{"compound": "CoFe₂Ir₆Zr₃", "space_group": "C2/m, #12", "method": "LDA+SOC", "remark": "doubtful: it includes the strain energy of another functional's geometry", "energy of mixing from ZrIr2Co and ZrIr2Fe in the P4/mmm structure [meV/atom]": 0.851}
{"compound": "C₂H₂N₂S", "space_group": "Pnma, #62", "system": "P = 4 GPa", "method": "HSE06+D3(BJ)", "remark": "without LO-TO splitting", "top optical phonon [cm-1]": 3539}
{"compound": "bixbyite yttrium oxide", "system": "diffusion of the Ge_Y-Va_Y complex, doubly negative", "method": "RPA+ on HSE06's orbitals", "remark": "this method missed its lab check", "migration barrier (in all three dimensions) [eV]": 2.56}
{"compound": "Li2EuGeSeS3", "space_group": "Cm", "method": "r2SCAN shifted to the HSE06 gap", "refractive index at 589 nm (at 4° from a)": 2.36, "refractive index at 589 nm (along b)": 2.38, "refractive index at 589 nm (nearly perpendicular to the ab plane)": 2.44}
{"compound": "Sb2SeS2", "space_group": "R-3m", "method": "AMSET without the carriers' screening of phonons (r2SCAN's bands fitted to HSE06's, with spin-orbit coupling)", "mobility of electrons at 600 K by AMSET [cm²/(V s)]": 56, "peak power factor with electrons at 600 K by AMSET [μW/(cm K²)]": 5.4, "Seebeck coefficient with 10¹⁹ electrons per cm³ at 600 K by AMSET [μV/K]": -236, "peak figure of merit with electrons at 600 K for an assumed lattice": 0.27, "mobility of electrons at 600 K by AMSET along the second-best axis [cm²/(V s)]": 81, "rate at which polar phonons scatter electrons in the pure crystal at 600 K [per ps]": 111.6}
{"compound": "RhFeSi", "space_group": "P4/nmm, #129", "method": "r²SCAN", "electrons per atom (filled shells, Fe 3d)": 6.7, "band centre from the Fermi level (filled shells, Fe 3d) [eV]": -3.19, "electrons per atom (filled shells, Rh 4d)": 8.4, "band centre from the Fermi level (filled shells, Rh 4d) [eV]": -3.19, "electrons per atom (filled shells, Si 3p)": 2.9, "band centre from the Fermi level (filled shells, Si 3p) [eV]": -4.70}
{"compound": "AgCdGaSe3", "space_group": "Cm", "method": "GW (G0W0 from HSE06)", "calculated band gap [eV]": 1.01}
{"compound": "Mo₂Y₂O₇ pyrochlore", "system": "-0.8% uniaxial strain parallel to [001]", "method": "PBEsol+DMFT", "largest lasting moment of a d shell in the paramagnet [μB]": 1.666, "largest instantaneous moment of a d shell [μB]": 2.144, "mass enhancement of the quasiparticles": 4.202}